Calculated properties

| compound | symmetry | system | method | result |
|---|---|---|---|---|
| TiAu2Ag6 | P-1 | on the lattice of MnAu2Ag6 | PBEsol+DMFT | electronic heat capacity coefficient γ 13.248 mJ/(mol K²) |
| triclinic Ag5Zn2Ga2 | #2 | - | r²SCAN | energy above hull 56 meV/atom; cohesive energy 2.53 eV/atom; states at Fermi level 0.28 per eV per atom; unenhanced Sommerfeld coefficient 5.85 mJ/(mol K²); density 9.12 g/cm³ |
| tetragonal Sc2PdZn | #123 | - | PBEsol+DMFT | electronic heat capacity coefficient γ 5.900 mJ/(mol K²) |
| orthorhombic Mg2Sc3TiC2Sn2 | #69 | - | PBEsol+DMFT | electronic heat capacity coefficient γ 9.20 mJ/(mol K²) |
| orthorhombic Fe2Ni | #63 | - | r²SCAN | isochoric heat capacity (50 K) 11.1 J/(mol K); isochoric heat capacity (100 K) 37.8 J/(mol K); isochoric heat capacity (200 K) 61.5 J/(mol K); isochoric heat capacity (298 K) 68.4 J/(mol K); isochoric heat capacity (600 K) 73.2 J/(mol K); isochoric heat capacity (1000 K) 74.1 J/(mol K) |
| tetragonal Zr2NbSi2 | #127 | - | r²SCAN | energy above hull 0.0 meV/atom; cohesive energy 6.34 eV/atom; states at Fermi level 0.36 per eV per atom; unenhanced Sommerfeld coefficient 4.25 mJ/(mol K²); density 6.20 g/cm³ |
| rhombohedral Y2HfCo9 | #166 | - | r²SCAN | energy above hull 99 meV/atom; cohesive energy 4.83 eV/atom; states at Fermi level 1.13 per eV per atom; unenhanced Sommerfeld coefficient 31.9 mJ/(mol K²); density 8.72 g/cm³; formation energy with spin-orbit coupling -0.072 eV/atom |
| hexagonal La3UO6Cl3 | #176 | - | r²SCAN | isochoric heat capacity (50 K) 72 J/(mol K); isochoric heat capacity (100 K) 156 J/(mol K); isochoric heat capacity (200 K) 242 J/(mol K); isochoric heat capacity (298 K) 278 J/(mol K); isochoric heat capacity (600 K) 311 J/(mol K); isochoric heat capacity (1000 K) 320 J/(mol K) |
| tetragonal SrAu3Ga4 | #123 | - | r2SCAN, harmonic, at constant volume | harmonic heat capacity at 298 K by r2SCAN 194.4 J/(mol K) |
| Ta4FeP | P4/mcc | - | PBEsol+DMFT | electronic heat capacity coefficient γ 13.938 mJ/(mol K²) |
| monoclinic Ti3N4 | #12 | - | r²SCAN | lowest optical phonon at the zone centre (negative if imaginary) 118.0 cm⁻¹; mean linear thermal expansion coefficient at 300 K 9.749 10⁻⁶/K; mean Grüneisen parameter at 300 K 2.365; heat capacity at constant pressure at 300 K 127.05 J/(mol K); entropy at 298.15 K 106.82 J/(mol K) |
| orthorhombic MgAl2Te4 | #38 | - | r2SCAN+rVV10, harmonic | ratio of the lowest phonon gap's upper edge to its lower (1 if there is no gap) by r2SCAN 1.07; zero-point energy by r2SCAN 31.0 meV per atom; vibrational entropy at 298 K by r2SCAN 265.3 J/(mol K) |
| tetragonal Ti9S2 | #141 | - | r²SCAN | energy above hull 21 meV/atom; cohesive energy 5.02 eV/atom; states at Fermi level 0.78 per eV per atom; unenhanced Sommerfeld coefficient 20.1 mJ/(mol K²); density 4.64 g/cm³ |
| monoclinic Ba2NiGe | #8 | - | PBEsol+DMFT | electronic heat capacity coefficient γ 6.680 mJ/(mol K²) |
| orthorhombic MoCo5Pt6 | #71 | - | PBEsol+DMFT | electronic heat capacity coefficient γ 160.4 mJ/(mol K²) |
| tetragonal TiNiCo2 | #123 | P = 7.5 GPa | PBEsol+DMFT | electronic heat capacity coefficient γ 17.580 mJ/(mol K²) |